{"formula": "calcium lanthanum protactinium selenide (Ca2LaPaSe6)", "sg": "R3, rhombohedral", "xc": "r2SCAN+rVV10", "energy above hull (E_hull) [meV per atom]": 87, "cohesion energy [eV atom⁻¹]": 5.15, "calculated density [g/cm³]": 5.06, "spin-orbit-corrected formation energy per atom [eV atom⁻¹]": -1.980}
{"formula": "Zr4TcZn3 intermetallic", "sg": "P4/mmm, tetragonal", "xc": "DFT (r2SCAN)", "average QTAIM atomic volume of Zr [Å^3]": 15.9, "average QTAIM atomic volume of Tc [Å^3]": 22.8, "average QTAIM atomic volume of Zn [Å^3]": 19.9}
{"formula": "HfMnB4", "sg": "Pbam", "xc": "DFT (r2SCAN)", "average QTAIM atomic volume of Hf [Å^3]": 11.3, "average QTAIM atomic volume of Mn [Å^3]": 8.9, "average QTAIM atomic volume of B [Å^3]": 8.1}
{"formula": "lead zirconium oxide (PbZrO3)", "sg": "Pba2, orthorhombic", "observed": "PbZrO3 (Pbam): refractive index = 2.2 (at 589 nm, greatest principal value), refractive index = 2.18 (at 589 nm, middle principal value)", "xc": "r2SCAN shifted to the HSE06 gap", "na(589 nm)": 2.36, "nb(589 nm)": 2.38, "RI at 589 nm (along c)": 2.36}
{"formula": "BaB4O7", "sg": "Pmn21", "case": "at 600 K", "xc": "DFT (r2SCAN)", "phonon thermal conductivity along the a axis [W m⁻¹ K⁻¹]": 6.6, "b-axis lattice thermal conductivity [W m⁻¹ K⁻¹]": 7.5, "LTC along the c-axis [W m⁻¹ K⁻¹]": 6.9}
{"formula": "LaRh(010) deposited on Tb(10-10)", "xc": "r2SCAN+rVV10", "W_sep [J/m^2]": 1.91, "shortest distance across the interface [Å]": 2.67, "ΔΦ (LaRh relative to Tb) [eV]": -0.76}
{"formula": "TaC(100) deposited on Al(100)", "xc": "r2SCAN+rVV10", "W_sep [J/m^2]": 1.64, "shortest distance across the interface [Å]": 2.28, "ΔΦ (TaC relative to Al) [eV]": -0.692}
{"formula": "NaAu2Si", "sg": "Pnma", "case": "(100) surface", "xc": "DFT (r2SCAN)", "WF [eV]": 3.21}
{"formula": "Sr2RhTaO6", "sg": "I4/m", "xc": "r2SCAN+SOC", "remark": "The undoped crystal's own electrons and holes change the coefficient by 10 μV/K or more up to 10¹⁸ per cm³ at 900 K, and the second set's often at heavier doping and lower temperature too. Those values hang on the gap, and on giving electrons and holes the same relaxation time. r2SCAN usually makes a gap too narrow. HSE06 gives these bands a gap of 2.99 eV", "σ/τ (undoped, 900 K) [×10¹⁸ per Ω m s]": 0.0025}
{"formula": "potassium technetium nitride (K2TcN3)", "sg": "Cmcm, orthorhombic", "xc": "DFT (r2SCAN)", "average QTAIM atomic volume of K [Å^3]": 21.5, "average QTAIM atomic volume of Tc [Å^3]": 12.9, "average QTAIM atomic volume of N [Å^3]": 21.0}
{"formula": "YMgLaAg intermetallic", "sg": "F-43m, cubic", "xc": "DFT (PBEsol)", "c44 [GPa]": 30.08, "polarization-averaged intraband plasma energy [eV]": 3.533, "ρ0λ averaged over transport directions [10⁻¹⁶ Ω m²]": 14.01, "Hill-averaged Poisson ratio": 0.342, "polycrystalline longitudinal sound velocity [km/s]": 3.624, "polycrystalline shear wave velocity [km/s]": 1.775}
{"formula": "C2 P1 Zr4", "sg": "Cmcm, orthorhombic", "xc": "DFT (r2SCAN)", "mean interband ε″ (800–2500 nm)": 33}
{"formula": "Ac5Nb2O12", "sg": "C2/m", "xc": "DFT (r2SCAN)", "electron band mass [m_e]": 6.80}
{"formula": "Ba3CrO5", "sg": "I4/mcm", "xc": "DFT (r2SCAN)", "calculated density [g/cm³]": 5.81, "decomposition energy ΔEd (compound minus competing phases) [meV per atom]": -9, "cohesion energy [eV atom⁻¹]": 5.43}
{"formula": "ZnTe(111)A deposited on SrMg2As2(0001), fit 4", "xc": "r2SCAN+rVV10", "W_sep [J/m^2]": 0.945, "shortest distance across the interface [Å]": 2.60, "interface dipole barrier [eV]": 0.715}
{"formula": "Bi3GaSb2O11", "sg": "Pc", "xc": "DFT (r2SCAN)", "atomic volume [A^3/atom]": 12.7}
{"formula": "orthorhombic MoGe2", "case": "S as a dilute alloying solute", "xc": "DFT (r2SCAN)", "remark": "it replaces Ge", "E_sol at the solubility limit [eV]": 1.78, "volume difference relative to the pure host [Å³ per solute atom]": -1.9}
{"formula": "Na2Sc2ZrSe6", "sg": "C2/m", "xc": "hybrid DFT (HSE06)", "calculated direct gap Eg^dir [eV]": 2.55, "calculated energy gap including spin-orbit interaction [eV]": 1.58, "calculated SOC-corrected minimum direct gap [eV]": 2.36}
{"formula": "barium magnesium fluoride (Ba2MgF6)", "sg": "P-3m1, trigonal", "case": "(10-10)-oriented surface, slab thickness = 9.9 Å", "xc": "r2SCAN+SOC", "VBM depth below vacuum [eV]": 6.22}
{"formula": "europium iridium germanide (EuIrGe2)", "sg": "Cmcm, orthorhombic", "xc": "DFT (r2SCAN)", "bulk modulus K [GPa]": 100}
{"formula": "YPdGa", "sg": "Pnma", "xc": "DFT (r2SCAN)", "Drude plasma energy ħΩ_p [eV]": 3.78, "root-mean-square Fermi velocity [×10⁵ m/s]": 4.42, "resistivity–mean free path product (ρλ) [×10⁻¹⁶ Ω m²]": 16.0, "smallest intraband plasma frequency [eV]": 3.08, "Drude plasma energy (maximum over directions) [eV]": 4.12, "ρ × λ (best axis) [×10⁻¹⁶ Ω m²]": 13.4}
{"formula": "cobalt palladium silicide (CoPd5Si2)", "sg": "Pmc2_1, orthorhombic", "case": "(011)-oriented surface", "xc": "DFT (r2SCAN)", "γ_surf [J/m^2]": 1.57}
{"formula": "Ba3ZnPtO6", "sg": "R-3c", "xc": "hybrid DFT (HSE06)", "calculated E_gap [eV]": 4.32}
{"formula": "CrAu6In intermetallic", "sg": "P4/mmm, tetragonal", "case": "neutral gold-on-indium antisite defect, supercell size: 32 atoms, reference: pure elements", "xc": "DFT (r2SCAN)", "remark": "not the ground state", "E_form [eV]": 0.36}